Calculated properties

AMSET without the carriers' screening of phonons (r2SCAN's bands fitted to HSE06's, with spin-orbit coupling) gives Cu2CdSiSe4 (space group Pmn21, No. 31) a relative contribution of polar optical phonons to hole scattering in the pure crystal at 600 K of 97 %, a p-type power factor anisotropy at 600 K (AMSET, best-axis peak over worst-axis value at the same doping) of 4.1, a p-type PF_max (AMSET, best axis, 600 K) of 18.3 μW/(cm K²), a σ (p = 10¹⁹ cm⁻³, 600 K, AMSET) of 18 S/cm and a μh (p = 10¹⁹ cm⁻³, 600 K, AMSET) of 12 cm² V⁻¹ s⁻¹.